Calculated properties

At the r2SCAN+rVV10 level, rhombohedral ZnRhCaSr (space group R3m) shows an elastic shear modulus of 11.5 GPa, an elastic modulus of 30.5 GPa, a Poisson's ratio of 0.33, a mass density of 4.15 g/cm3, a hydrostatic bulk modulus of 25.2 GPa and a universal anisotropy of 2.0.